According to r2SCAN+rVV10, the gold(001)/W-terminated tungsten carbide (0001) interface has an ideal work of separation (W_sep) of 4.14 J/m2, an adhesion work (no more than twice the surface energy of the metal) of 2.79 J/m2, a contact angle θ of 0 ° and an interfacial distance of 2.20 Å. According to LAK, tetragonal Cu1 Ga2 Ta1 (space group P4/mmm) has a mean atomic volume of 15.2 Å3/atom.